DFT results

compound & space group & case & functional & wavenumber below which modes carry 50% of the heat in a polycrystal with 100 nm grains [1/cm] & wavenumber below which modes carry 90% of the heat in a polycrystal with 100 nm grains [1/cm] \\
\hline
K2Zn3(SeO3)4 & C2/c & at 300 K & r²SCAN & 32 & 108 \\
SrBi2Te4 & R-3m & at 300 K & r²SCAN+rVV10 & 36 & 88 \\
Sn₂MgK₂S₆ & C2/m, No. 12 & at a temperature of 600 K & r²SCAN+rVV10 & 55 & 197 \\
PdSiSe₃ & C2/m, No. 12 & at a temperature of 600 K & r²SCAN+rVV10 & 60 & 131 \\
BiSr₃N & P6₃/mmc, No. 194 & at a temperature of 600 K & r²SCAN+rVV10 & 61 & 325 \\
orthorhombic neodymium cobaltite & Pnma, No. 62 & at a temperature of 600 K & r²SCAN+U & 73 & 356 \\
In₂CdSiAs₄ & I4̄2m, No. 121 & at a temperature of 600 K & r²SCAN+rVV10 & 43 & 106 \\
Pt₃BiO₈ & P6₃mc, No. 186 & at a temperature of 300 K & r²SCAN & 72 & 213 \\
AgMgPt2O6 & Cmmm & at 300 K & r²SCAN & 109 & 253 \\
Al₅C₃N & P6₃/mmc, No. 194 & at a temperature of 300 K & r²SCAN & 211 & 420 \\
Hf₃Ba₄O₁₀ & I4/mmm, No. 139 & at a temperature of 300 K & r²SCAN & 108 & 318 \\
chalcopyrite Ga₀.₅Al₀.₅N & - & at a temperature of 300 K & r²SCAN & 149 & 329 \\
GdBaCl₅ & C2/c, No. 15 & at a temperature of 300 K & r²SCAN+rVV10 & 48 & 164 \\
CaGa2S4 & Fddd & at 600 K & r²SCAN & 46 & 101 \\
Mg3ZnS4 & P-43m & at 300 K & r²SCAN & 95 & 189 \\
ZnCu₂GeTeS₃ & Cm, No. 8 & at a temperature of 300 K & r²SCAN & 48 & 105 \\